Simulation summary

r2SCAN+rVV10 run on GaPO4(01−12)/Tl(0001) interface (remark: this method failed a lab check: a work of adhesion's change between two substrates) finished: work of separation W_sep = 0.65 J/m^2, work of adhesion (limited to the metal's work of cohesion) = 0.65 J/m^2, contact angle = 67 degrees